C2H6P2S6 in P21/c; r²SCAN+rVV10; unit cell volume: 502.1 Å³; number of formula units Z: 2
Pt1 S2 Se2 Sn1 in C2/m; HSE06+D3; unit cell volume (Z = 4): 539.1 Å³
Cd2 In1 O2 P1 in I4/mmm; MACE-MPA-0 (machine-learned potential); unit cell volume (12 atoms): 213.2 Å³
Mg8AuZn2 in C2/m; r2SCAN; unit cell volume (22 atoms): 434.5 Å³; volume per atom: 19.75 Å³